Simulation summary

orthorhombic NaLiCdO2 in I212121, orthorhombic by DFT-r2SCAN -> formation energy -1.49 eV/atom
tetragonal K2NiPdF6 in P4/m, tetragonal by r2SCAN+U -> calculated band gap 1.93 eV
hexagonal RbMo3As3 in P63/m, hexagonal by DFT-r2SCAN (remark: the magnetic order is undecided) -> net magnetic moment 0.07 μB/atom
PtS2 in P-3m1, sheet, 1 layer by PBE+D3(BJ) -> cleavage energy 0.58 J/m2
CaAl2Se4 in P4/nbm by HSE06, on r2SCAN's cells -> HSE06 gap's slope with the logarithm of the volume 0.97 eV, HSE06 gap's slope with pressure -26.9 meV per GPa
β-Ag2Te in P21/c by r2SCAN+rVV10 -> density 8.45 g/cm³, energy above competing phases -46 meV/atom, cohesive energy 3.03 eV/atom, states at Fermi level 0.01 per eV per atom; vs experiment: density = 8.405 g/cm³ (hessite, III, monoclinic, 298 K, X-ray density), cohesive energy = 2.82 eV per atom (heats of formation)
orthorhombic MnOs in Pmma, orthorhombic by DFT-r2SCAN -> largest atomic moment 3.20 μB, magnetisation 0.00 T, size of the spin polarisation at Fermi level 0.0 %, lead of parallel spins over the best other order -15 meV per magnetic atom
BN in F-43m, -3% biaxial strain in the (110) plane, other dimensions held by GFN1-xTB (tight binding) -> calculated band gap 9.96 eV; vs experiment: unstrained BN (zinc blende, F-43m): band gap = 6.1 eV (indirect)